1. La$_{2}$CoAu (R-3m): DFT-r2SCAN states at the Fermi level per eV per atom of its element (La 5d) 0.44, states at the Fermi level per eV per atom of its element (La 4f) 0.051, states at the Fermi level per eV per atom of its element (Co 3d) 0.19, states at the Fermi level per eV per atom of its element (Au 5d) 0.025
2. HfO$_{2}$(100) slab (C2/m), 7.7 Å film: DFT-r2SCAN surface energy 1.23 J/m2